Computed values

At the HSE06 level, tetragonal MgZrF6 in P4/mmm (P4/mmm order with 67% unlike pairs) shows a density of 2.927 g/cm³ and a mean distance to the nearest neighbour of 1.998 Å.
At the r²SCAN level, orthorhombic W2IrB2 in Immm shows a density of 17.09 g/cm³, an energy above competing phases of 56 meV/atom, a cohesive energy of 7.41 eV/atom and a states at Fermi level of 0.36 per eV per atom.
According to r²SCAN, monoclinic Ag5SbO5 in C2/m (remark: elastically unstable) has a density of 7.80 g/cm³.
Experiment gives Y2SiO4S (phase not stated) a density of 4.513 g/cm³ (X-ray density). According to r²SCAN, Y2SiO4S in Pbcm has a density of 4.48 g/cm³, an energy above competing phases of -8 meV/atom and a cohesive energy of 6.75 eV/atom.
At the r2SCAN+U+rVV10 level, rhombohedral ZnMo2F12 in R-3 shows a density of 4.17 g/cm³ and an energy above competing phases of 16 meV/atom.
According to r²SCAN, monoclinic CuMgOF2 in P2/m has a density of 4.42 g/cm³, an energy above competing phases of 59 meV/atom and a cohesive energy of 4.59 eV/atom.
According to r²SCAN, Pt2Sb in Pnma has a density of 15.66 g/cm³, an energy above competing phases of 124 meV/atom, a cohesive energy of 4.85 eV/atom and a states at Fermi level of 0.39 per eV per atom.
Experiment gives Ag2CdSnS4 (orthorhombic, Cmc21) a density of 4.9521 g/cm³ (X-ray density). According to r2SCAN+rVV10, monoclinic Ag2CdSnS4 in Pm has a density of 4.90 g/cm³, an energy above competing phases of 74 meV/atom, a cohesive energy of 3.30 eV/atom and a states at Fermi level of 0.01 per eV per atom.
At the r2SCAN+U level, orthorhombic AlVMoO4 in Imma shows a density of 5.23 g/cm³.
At the r2SCAN+U+rVV10 level, tetragonal Li9ZnFe10Se12S8 in I-4 shows a density of 3.62 g/cm³.
At the r²SCAN level, L21 ScPt2In shows a density of 13.02 g/cm³, an energy above competing phases of 12 meV/atom, a cohesive energy of 5.44 eV/atom and a states at Fermi level of 0.43 per eV per atom.
At the r2SCAN+rVV10 level, amorphous aluminum silicon germanium boron oxide (Si/(Al+Si+Ge+B) = 0.29, Ge/(Al+Si+Ge+B) = 0.18, B/(Al+Si+Ge+B) = 0.12) (remark: a learned potential made the glass) shows a density of 2.822 g/cm³, a Young's modulus of 74.686 GPa, a mean coordination of the cations of 4.027, a mean bond length of 1.697 Å and a formation energy of -2.725 eV/atom.
At the r2SCAN+rVV10 level, hexagonal RhTe in P63/mmc (no spin) shows a density of 9.70 g/cm³, a cohesive energy of 4.52 eV/atom and a states at Fermi level of 0.57 per eV per atom.
At the r²SCAN level, rhombohedral Co19Ir5 in R-3m shows a density of 12.21 g/cm³, a cohesive energy of 5.17 eV/atom and a states at Fermi level of 0.87 per eV per atom.
According to r2SCAN+rVV10, a-S-Se-Ge (31 at.% Se and 30 at.% Ge, balance S) (remark: a learned potential made the glass) has a density of 3.270 g/cm³, a Young's modulus of 13.356 GPa, a mean coordination of 2.600, a mean bond length of 2.291 Å and a formation energy of -0.225 eV/atom.
At the r²SCAN level, cubic Li4PdAu3 in Im-3m shows a density of 10.50 g/cm³, an energy above competing phases of 17 meV/atom, a cohesive energy of 3.09 eV/atom and a states at Fermi level of 0.19 per eV per atom.